Ni2Pt6Al (P42/mnm) by r²SCAN + SOC → magnetic hardness parameter 4.95, bound on the energy product 10 kJ/m³, spin magnetisation 0.23 T
Mn2Fe2Ni2GaAl (P-4m2) by r²SCAN + SOC → magnetic hardness parameter 0.38, bound on the energy product 98 kJ/m³, spin magnetisation 0.77 T
Fe9Cr3Y (Imm2) by r²SCAN + SOC → magnetic hardness parameter 0.36, spin magnetisation 1.24 T